Calculated properties

Compound & Symmetry & Case & Theory & Remark & Thermopower S with 1e+18 carriers/cm³ at 600 K [μV K⁻¹] & Thermopower S with 1e+19 carriers/cm³ at 600 K [μV K⁻¹] & Thermopower S with 1e+20 carriers/cm³ at 600 K [μV K⁻¹] \\
\hline
hexagonal Zn2Sr2Sb2O & P6_3/mmc & hole carriers & r²SCAN with spin–orbit coupling & The undoped crystal's own electrons and holes change the coefficient by 10 μV/K or more up to 10¹⁸ per cm³ at 900 K, and the second set's often at heavier doping and lower temperature too. Those values hang on the gap, and on giving electrons and holes the same relaxation time. r2SCAN usually makes a gap too narrow. HSE06 gives these bands a gap of 0.94 eV & 413 & 227 & 95 \\